Calculated properties

Gd6C2O5 (space group R-3m) by DFT (r2SCAN) => volume of the unit cell (hexagonal axes) 601.0 Å³, number of atoms in the cell 39
monoclinic Y2Cu3Zn (space group Cm, no. 8) by MACE-MPA-0 (machine-learned potential) => volume of the unit cell (Z = 2) 223.9 Å³
monoclinic Ge3Si2C (space group Cm, no. 8) by PET-OMat-S (machine-learned potential) => volume of the unit cell (Z = 2) 215.3 Å³, volume per atom 17.94 Å³
trigonal CaTaSbO6 (space group P312, no. 149) by hybrid DFT (HSE06) => volume of the unit cell 121.2 Å³, number of atoms in the cell 9, volume per atom 13.47 Å³
LaYO2Se (space group I4mm) by TM => volume of the unit cell 188.5 Å³, number of formula units Z 2, volume per atom 18.85 Å³
Sr2Ru4Ge2AsP (space group Amm2) by DFT (r2SCAN) => volume of the unit cell (20 atoms) 377.3 Å³, volume per atom 18.86 Å³
hexagonal Y6FeAl2 (space group P-62m, no. 189) by DFT (r2SCAN) => volume of the unit cell 242.5 Å³, number of atoms in the cell 9
FeSi-type manganese monosilicide by AM05 => volume of the unit cell (Z = 4) 88.88 Å³
tetragonal Mg2Au3Zn (space group P4/mmm, no. 123) by DFT (r2SCAN) => volume of the unit cell 101.0 Å³, number of formula units Z 1
orthorhombic Ca2CuNiSi4 (space group Imm2, no. 44) by PET-OMat-S (machine-learned potential) => volume of the unit cell (Z = 4) 577.7 Å³
Cu2Pd3Se4 (space group P21/c) by DFT (r2SCAN) => volume of the unit cell (Z = 2) 320.2 Å³
tetragonal strontium diazenide (SrN2) (space group I4/mmm, no. 139) by DFT (LDA) => volume of the unit cell (6 atoms) 85.81 Å³